Computed values

ordered Zr0.5Ti0.5Au4 (space group P4/m) was studied in r2SCAN meta-GGA, where its unit-cell volume (10 atoms) equals 175.0 Å³ and its volume per atom equals 17.50 Å³. PbWF6 (space group P312) was studied in DFT-LDA (remark: doubtful: it relaxed to a cell whose proportions differ from the given one's by over 8%), where its unit-cell volume equals 124.3 Å³, its number of formula units Z equals 1 and its volume per atom equals 15.54 Å³. Au2PbPSb (space group Amm2) was studied in DFT (PBE), where its unit-cell volume (Z = 4) equals 532.1 Å³. Within MACE-MPA-0 (machine-learned potential), Ru2Ga3 (space group I4/mmm) is found to have a unit-cell volume (10 atoms) of 142.5 Å³. CrTiZrN3 (space group I4mm) was studied in DFT (PBEsol), where its unit-cell volume equals 120.9 Å³ and its number of atoms in the cell equals 12. Within DFT (PBE), ordered ZnTe0.75Se0.25 (space group P-43m) is found to have a unit-cell volume (8 atoms) of 223.9 Å³ and a volume per atom of 27.98 Å³. LaCu2Si2 (space group I4/mmm) was studied in DFT (PBEsol), where its unit-cell volume equals 165.7 Å³ and its number of atoms in the cell equals 10. Within DFT (PBE), Hf4ZrC4O (space group R3m) is found to have a unit-cell volume (hexagonal axes) of 376.9 Å³ and a number of formula units Z of 3. MoW3Os2Te8 (space group P1) was studied in r2SCAN meta-GGA, where its unit-cell volume equals 364.4 Å³, its number of formula units Z equals 1 and its volume per atom equals 26.03 Å³. Within DFT-LDA, AlGa3As4 (space group P-4m2) is found to have a unit-cell volume of 177.5 Å³ and a number of formula units Z of 1. Within DFT (PBEsol), Zr7V (space group P-6m2) is found to have a unit-cell volume of 171.7 Å³ and a number of formula units Z of 1. Within DFT (PBEsol), MgPbSi2Sb4 (space group I-4) is found to have a unit-cell volume (Z = 2) of 479.2 Å³. Within SevenNet-l3i5 (machine-learned potential), Zr2Ti3N5 (space group C2/m) is found to have a unit-cell volume of 214.5 Å³, a number of formula units Z of 2 and a volume per atom of 10.73 Å³. Within HSE06+D3, SnSbO2Cl (space group I4mm) is found to have a unit-cell volume of 169.5 Å³ and a number of atoms in the cell of 10. Within rev-vdW-DF2, VWSe3Te (space group C2/m) is found to have a unit-cell volume (24 atoms) of 526.1 Å³ and a volume per atom of 21.92 Å³. Within SevenNet-l3i5 (machine-learned potential), TiZr2O6 (space group Immm) is found to have a unit-cell volume (Z = 2) of 192.8 Å³ and a volume per atom of 10.71 Å³. ZrNbTiN3 (space group P6322) was studied in rSCAN, where its unit-cell volume equals 132.8 Å³, its number of atoms in the cell equals 12 and its volume per atom equals 11.06 Å³. hexagonal La2O2S (space group P-3m1) was studied in r2SCAN+rVV10, where its unit-cell volume (Z = 1) equals 98.30 Å³. Within DFT (PBE), CdSnTe3 (space group R3m) is found to have a unit-cell volume (hexagonal axes, 15 atoms) of 463.1 Å³ and a volume per atom of 30.87 Å³. Within vdW-DF2, carbon diselenide (space group P-3m1) is found to have a unit-cell volume of 59.25 Å³ and a number of atoms in the cell of 3. Within rev-vdW-DF2, matlockite-type SrFBr is found to have a unit-cell volume of 131.7 Å³ and a number of atoms in the cell of 6. Within DFT-LDA, α-lithium metagallate (space group R-3m) is found to have a unit-cell volume (hexagonal axes) of 104.8 Å³ and a number of formula units Z of 3. Within r2SCAN+rVV10, Sn2BrCl3 (space group C2/m) is found to have a unit-cell volume of 752.4 Å³, a number of formula units Z of 4 and a volume per atom of 31.35 Å³. Within r2SCAN+rVV10, CaSnTe2 (space group P4/nmm) is found to have a unit-cell volume of 256.3 Å³ and a number of atoms in the cell of 8. Within r2SCAN+rVV10, MgSnN2 (space group R-3m) is found to have a unit-cell volume (hexagonal axes) of 133.6 Å³ and a number of atoms in the cell of 12. tetragonal TaNi3 was studied in PET-OMAD-S (machine-learned potential), where its unit-cell volume (Z = 2) equals 95.18 Å³ and its volume per atom equals 11.90 Å³. cubic diamond (carbon) was studied in PET-MAD-S 1.6 (machine-learned potential), where its unit-cell volume equals 44.98 Å³, its number of atoms in the cell equals 8 and its volume per atom equals 5.623 Å³. TaAuZn (space group P63/mmc) was studied in r2SCAN meta-GGA, where its unit-cell volume (6 atoms) equals 96.66 Å³. rock-salt CaO (space group Fm-3m) was studied in AM05, where its unit-cell volume (Z = 4) equals 109.9 Å³. ScAt3 (space group Cmcm) was studied in rVV10, where its unit-cell volume equals 643.0 Å³ and its number of formula units Z equals 4. Within r2SCAN meta-GGA, MnZrN (space group P4/nmm) is found to have a unit-cell volume (6 atoms) of 77.58 Å³ and a volume per atom of 12.93 Å³. Within AM05, zinc blende cadmium(II) sulfide (space group F-43m) is found to have a unit-cell volume of 199.5 Å³ and a number of formula units Z of 4.